| crystal | space group | functional | remark | mean electron effective mass [electron masses] |
|---|---|---|---|---|
| BaSr2CoSi2O8 | P-3m1 | r²SCAN+rVV10 | doubtful | 2.63 |